| formula | symmetry | case | theory | bulk CBM minus lowest unoccupied surface-state energy [eV] | mean tensile surface stress (τ11 + τ22)/2 [N/m] |
|---|---|---|---|---|---|
| Ga2GeS | I-42d | (001) slab, a half layer of Ga termination above GeS | DFT (r2SCAN) | 0.15 | 0.2 |